| formula | symmetry | functional | result |
|---|---|---|---|
| Zn4AuBa5 | No. 123 | r²SCAN | G 15.2 GPa; elastic modulus 37.9 GPa; Poisson ratio 0.24; calculated density 5.67 g/cm^3; bulk modulus under hydrostatic loading 24.8 GPa; universal anisotropy index A^U 0.02 |
| Ta2TeS2 | No. 11 | r²SCAN | G 41 GPa; elastic modulus 105 GPa |
| FeCaO2 | No. 12 | r2SCAN+U | G 63 GPa; elastic modulus 162 GPa |
| DyNdTe2 | No. 160 | r2SCAN+rVV10 | G 35 GPa; elastic modulus 90 GPa |
| ZnRh3La2Si4 | No. 115 | r²SCAN | G 44.0 GPa; elastic modulus 119 GPa; Poisson ratio 0.35; calculated density 7.12 g/cm^3; bulk modulus under hydrostatic loading 135 GPa; universal anisotropy index A^U 0.96 |
| SnP2O7 | No. 2 | r²SCAN | G 30.6 GPa; elastic modulus 74.5 GPa; Poisson ratio 0.22; calculated density 3.58 g/cm^3; bulk modulus under hydrostatic loading 41.9 GPa; universal anisotropy index A^U 3.4 |
| CuSiO3 | P-62m | r2SCAN+U+rVV10 | G 36 GPa; elastic modulus 93 GPa |
| Ca2Zn7In | P-4m2 | r²SCAN | G 22.5 GPa; elastic modulus 60.1 GPa; Poisson ratio 0.33; calculated density 5.56 g/cm^3; bulk modulus under hydrostatic loading 60.1 GPa; universal anisotropy index A^U 0.89 |
| Co5Fe2Si | No. 55 | r²SCAN | G 87.9 GPa; elastic modulus 230 GPa; Poisson ratio 0.31; calculated density 8.21 g/cm^3; bulk modulus under hydrostatic loading 200 GPa; universal anisotropy index A^U 2.1 |
| W3Sn | Pm-3n | r²SCAN | G 119 GPa; elastic modulus 310 GPa |
| InNi2Ca2 | No. 71 | r²SCAN | G 26.9 GPa; elastic modulus 70.6 GPa; Poisson ratio 0.31; calculated density 4.99 g/cm^3; bulk modulus under hydrostatic loading 60.1 GPa; universal anisotropy index A^U 0.39 |
| Ir2NiMn | No. 119 | r²SCAN | G 123 GPa; elastic modulus 317 GPa; Poisson ratio 0.29; calculated density 15.8 g/cm^3; bulk modulus under hydrostatic loading 253 GPa; universal anisotropy index A^U 0.86 |
| AlZrAs | No. 129 | r²SCAN | G 45 GPa; elastic modulus 115 GPa |
| GaCu2Sr | No. 166 | r2SCAN+rVV10 | G 30 GPa; elastic modulus 77 GPa |
| SrP8N14 | No. 63 | r²SCAN | G 77.8 GPa; elastic modulus 196 GPa; Poisson ratio 0.26; calculated density 3.27 g/cm^3; bulk modulus under hydrostatic loading 132 GPa; universal anisotropy index A^U 0.50 |
| RuCoHfSc | No. 99 | r²SCAN | G 84.5 GPa; elastic modulus 213 GPa; Poisson ratio 0.26; calculated density 9.83 g/cm^3; bulk modulus under hydrostatic loading 148 GPa; universal anisotropy index A^U 0.25 |